First-principles data

Crystal, Symmetry, Theory, Remark, Result
Cr2La2O3S2, I4/mmm, r2SCAN, not the ground state, unit cell volume (18 atoms) 297.8 Å³
In2SbAs, P-4m2, PBE, -, unit cell volume 132.1 Å³; number of formula units Z 1; volume per atom 33.02 Å³
B6AlInSb6As2, Fmm2, MACE-MPA-0 (machine-learned potential), -, unit cell volume 1286 Å³; number of formula units Z 4; volume per atom 20.09 Å³
PbZnCu2Te4, Aem2, PBEsol, -, unit cell volume 917.7 Å³; number of formula units Z 4; volume per atom 28.68 Å³